HgMn2SnCl8 (P2/m) / r2SCAN+U+rVV10 / me* (DOS): 1.3 m_0 / NC (300 K): 3.8e+19 cm^-3 / energy separation to the next conduction band of the same spin: 0.09 eV / mh*: 1.5 m_0 / DOS effective mass m*_DOS (holes): 2.0 m_0 / valence-band effective DOS at 300 K: 7e+19 cm^-3
cubic ZnIn2S4 (Fd-3m) / r²SCAN / me* (DOS): 0.15 m_0 / NC (300 K): 1.5e+18 cm^-3 / energy separation to the next conduction band: 0.16 eV / mh*: 1.6 m_0 / DOS effective mass m*_DOS (holes): 10 m_0 / valence-band effective DOS at 300 K: 8e+20 cm^-3
RbPbAs (No. 156) / r2SCAN+rVV10 / me* (DOS): 0.31 m_0 / NC (300 K): 4.3e+18 cm^-3 / energy separation to the next conduction band: 2.29 eV / mh*: 0.46 m_0 / DOS effective mass m*_DOS (holes): 1.6 m_0 / valence-band effective DOS at 300 K: 4.9e+19 cm^-3
Ra₂FeWO₆ (No. 139) / r2SCAN+U / me* (DOS): 2.4 m_0 / NC (300 K): 9.6e+19 cm^-3 / energy separation to the next conduction band of the same spin: 0.39 eV / mh*: 5.1 m_0 / DOS effective mass m*_DOS (holes): 13 m_0 / valence-band effective DOS at 300 K: 1.2e+21 cm^-3
Cs₂Cu₂SeS (No. 38) / r2SCAN+rVV10 / me* (DOS): 0.53 m_0 / NC (300 K): 9.6e+18 cm^-3 / energy separation to the next conduction band: 0.29 eV / mh*: 0.69 m_0 / DOS effective mass m*_DOS (holes): 2.4 m_0 / valence-band effective DOS at 300 K: 9.6e+19 cm^-3
NaLiSnF₆ (No. 163) / r²SCAN / me* (DOS): 0.75 m_0 / NC (300 K): 1.6e+19 cm^-3 / energy separation to the next conduction band: 0.75 eV / mh*: 27 m_0 / DOS effective mass m*_DOS (holes): 39 m_0 / valence-band effective DOS at 300 K: 6.1e+21 cm^-3
C₅H₆AgNO₃ (No. 4) / r2SCAN+rVV10 / me* (DOS): 2.7 m_0 / NC (300 K): 1.1e+20 cm^-3 / energy separation to the next conduction band: 0.00 eV / mh*: 13 m_0 / DOS effective mass m*_DOS (holes): 11 m_0 / valence-band effective DOS at 300 K: 9.3e+20 cm^-3
Rb2Li2HfS4 (C2/m) / r²SCAN / me* (DOS): 1.9 m_0 / NC (300 K): 6.7e+19 cm^-3 / energy separation to the next conduction band: 1.47 eV / mh*: 0.94 m_0 / DOS effective mass m*_DOS (holes): 2.2 m_0 / valence-band effective DOS at 300 K: 8.1e+19 cm^-3
Co₃Cr(PO₄)₄ (No. 6) / r2SCAN+U / me* (DOS): 11 m_0 / NC (300 K): 9e+20 cm^-3 / energy separation to the next conduction band of the same spin: 0.00 eV / ΔE from CBM to opposite-spin CBM: 0.06 eV / mh*: 5.5 m_0 / DOS effective mass m*_DOS (holes): 5.7 m_0
FrAgUSe₃ (No. 63) / r2SCAN+rVV10 / me* (DOS): 3.3 m_0 / NC (300 K): 1.5e+20 cm^-3 / energy separation to the next conduction band of the same spin: 0.12 eV / ΔE from CBM to opposite-spin CBM: 1.22 eV / mh*: 5.0 m_0 / DOS effective mass m*_DOS (holes): 3.4 m_0
TiVF6 (R-3) / r2SCAN+U / me* (DOS): 9.1 m_0 / NC (300 K): 6.9e+20 cm^-3 / energy separation to the next conduction band of the same spin: 0.00 eV / ΔE from CBM to opposite-spin CBM: 0.45 eV / mh*: 10 m_0 / DOS effective mass m*_DOS (holes): 24 m_0
Mg₃MnSe₄ (No. 215) / r2SCAN+rVV10 / me* (DOS): 0.41 m_0 / NC (300 K): 6.6e+18 cm^-3 / energy separation to the next conduction band of the same spin: 0.05 eV / mh*: 1.1 m_0 / DOS effective mass m*_DOS (holes): 3.2 m_0 / valence-band effective DOS at 300 K: 1.4e+20 cm^-3
K₃LuGe₂O₇ (No. 194) / r²SCAN / me* (DOS): 0.50 m_0 / NC (300 K): 8.9e+18 cm^-3 / energy separation to the next conduction band: 0.56 eV / mh*: 3.2 m_0 / DOS effective mass m*_DOS (holes): 4.8 m_0 / valence-band effective DOS at 300 K: 2.6e+20 cm^-3
Cs₂Co(SO₄)₂·6H₂O Tutton's salt / r2SCAN+U / me* (DOS): 22 m_0 / NC (300 K): 2.6e+21 cm^-3 / energy separation to the next conduction band of the same spin: 0.00 eV / ΔE from CBM to opposite-spin CBM: 1.01 eV / DOS effective mass m*_DOS (holes): 17 m_0 / valence-band effective DOS at 300 K: 1.7e+21 cm^-3
Rb₆HgS₄ (No. 186) / r2SCAN+rVV10 / me* (DOS): 0.37 m_0 / NC (300 K): 5.6e+18 cm^-3 / energy separation to the next conduction band: 1.05 eV / mh*: 6.7 m_0 / DOS effective mass m*_DOS (holes): 6.5 m_0 / valence-band effective DOS at 300 K: 4.1e+20 cm^-3
AgF3 (Im-3) / r²SCAN / me* (DOS): 3.9 m_0 / NC (300 K): 1.9e+20 cm^-3 / energy separation to the next conduction band of the same spin: 0.00 eV / mh*: 0.53 m_0 / DOS effective mass m*_DOS (holes): 4.3 m_0 / valence-band effective DOS at 300 K: 2.2e+20 cm^-3
VMoO5 (P4/n) / r2SCAN+U+rVV10 / me* (DOS): 2.8 m_0 / NC (300 K): 1.2e+20 cm^-3 / energy separation to the next conduction band of the same spin: 0.00 eV / mh*: 16 m_0 / DOS effective mass m*_DOS (holes): 27 m_0 / valence-band effective DOS at 300 K: 3.5e+21 cm^-3
KBi(SO₄)Cl₂ (No. 19) / r²SCAN / me* (DOS): 5.1 m_0 / NC (300 K): 2.9e+20 cm^-3 / energy separation to the next conduction band: 0.00 eV / mh*: 4.0 m_0 / DOS effective mass m*_DOS (holes): 3.2 m_0 / valence-band effective DOS at 300 K: 1.5e+20 cm^-3
HgFeNpO₆ (No. 102) / r2SCAN+U / me* (DOS): 44 m_0 / NC (300 K): 7.3e+21 cm^-3 / energy separation to the next conduction band of the same spin: 0.00 eV / mh*: 3.0 m_0 / DOS effective mass m*_DOS (holes): 4.3 m_0 / valence-band effective DOS at 300 K: 2.2e+20 cm^-3
KTmCdBr₆ (No. 163) / r2SCAN+rVV10 / me* (DOS): 0.86 m_0 / NC (300 K): 2e+19 cm^-3 / energy separation to the next conduction band: 0.00 eV / mh*: 5.3 m_0 / DOS effective mass m*_DOS (holes): 11 m_0 / valence-band effective DOS at 300 K: 9.1e+20 cm^-3
C2H12Cl6N6Sn (C2/c) / r2SCAN+rVV10 / me* (DOS): 1.3 m_0 / NC (300 K): 3.6e+19 cm^-3 / energy separation to the next conduction band: 0.22 eV / mh*: 8.3 m_0 / DOS effective mass m*_DOS (holes): 10 m_0 / valence-band effective DOS at 300 K: 8e+20 cm^-3
Ca3Fe2Si3O12 (Ia-3d) / r2SCAN+U / me* (DOS): 16 m_0 / NC (300 K): 1.7e+21 cm^-3 / energy separation to the next conduction band of the same spin: 0.00 eV / mh*: 10 m_0 / DOS effective mass m*_DOS (holes): 12 m_0 / valence-band effective DOS at 300 K: 1.1e+21 cm^-3
Rb₂U₃ZrO₁₂ (No. 166) / r²SCAN / me* (DOS): 13 m_0 / NC (300 K): 1.2e+21 cm^-3 / energy separation to the next conduction band: 0.02 eV / mh*: 2.6 m_0 / DOS effective mass m*_DOS (holes): 7.2 m_0 / valence-band effective DOS at 300 K: 4.9e+20 cm^-3
C₁₁H₁₆Cl₄ (No. 4) / r2SCAN+rVV10 / me* (DOS): 6.4 m_0 / NC (300 K): 4e+20 cm^-3 / energy separation to the next conduction band: 0.13 eV / mh*: 29 m_0 / DOS effective mass m*_DOS (holes): 14 m_0 / valence-band effective DOS at 300 K: 1.3e+21 cm^-3
calcium peroxide (No. 15) / r²SCAN / me* (DOS): 10 m_0 / NC (300 K): 8.3e+20 cm^-3 / energy separation to the next conduction band: 0.00 eV / mh*: 2.9 m_0 / DOS effective mass m*_DOS (holes): 7.5 m_0 / valence-band effective DOS at 300 K: 5.1e+20 cm^-3
Na₂CeUSe₄ (No. 10) / r2SCAN+rVV10 / me* (DOS): 0.87 m_0 / NC (300 K): 2e+19 cm^-3 / energy separation to the next conduction band of the same spin: 0.01 eV / mh*: 5.5 m_0 / DOS effective mass m*_DOS (holes): 8.1 m_0 / valence-band effective DOS at 300 K: 5.8e+20 cm^-3
Cs₂FeGaS₄ (No. 5) / r2SCAN+rVV10 / me* (DOS): 14 m_0 / NC (300 K): 1.4e+21 cm^-3 / energy separation to the next conduction band of the same spin: 0.09 eV / mh*: 7.0 m_0 / DOS effective mass m*_DOS (holes): 8.0 m_0 / valence-band effective DOS at 300 K: 5.7e+20 cm^-3
Ca₄Bi₆O₁₃ (No. 38) / r²SCAN / me* (DOS): 1.7 m_0 / NC (300 K): 5.7e+19 cm^-3 / energy separation to the next conduction band: 0.45 eV / mh*: 1.4 m_0 / DOS effective mass m*_DOS (holes): 1.5 m_0 / valence-band effective DOS at 300 K: 4.6e+19 cm^-3
Rb₂PO₃ (No. 12) / r²SCAN / me* (DOS): 0.93 m_0 / NC (300 K): 2.3e+19 cm^-3 / energy separation to the next conduction band: 1.31 eV / mh*: 4.1 m_0 / DOS effective mass m*_DOS (holes): 9.1 m_0 / valence-band effective DOS at 300 K: 6.9e+20 cm^-3
BeGeN₂ (No. 33) / r²SCAN / me* (DOS): 0.36 m_0 / NC (300 K): 5.5e+18 cm^-3 / energy separation to the next conduction band: 1.36 eV / mh*: 1.3 m_0 / DOS effective mass m*_DOS (holes): 1.5 m_0 / valence-band effective DOS at 300 K: 4.8e+19 cm^-3
Ag2Zr(BO3)2 (C2/m) / r²SCAN / me* (DOS): 0.44 m_0 / NC (300 K): 7.4e+18 cm^-3 / energy separation to the next conduction band: 2.21 eV / mh*: 2.3 m_0 / DOS effective mass m*_DOS (holes): 3.9 m_0 / valence-band effective DOS at 300 K: 1.9e+20 cm^-3
BaZrH₂Cl₈ (No. 2) / r2SCAN+rVV10 / me* (DOS): 3.6 m_0 / NC (300 K): 1.7e+20 cm^-3 / energy separation to the next conduction band: 0.19 eV / mh*: 3.7 m_0 / DOS effective mass m*_DOS (holes): 7.4 m_0 / valence-band effective DOS at 300 K: 5e+20 cm^-3